When CaHfAg₇Hg₃ intermetallic (Pm, monoclinic) is calculated with GGA-PBE, the unit cell volume is 244.4 Å³ and the number of formula units Z is 1.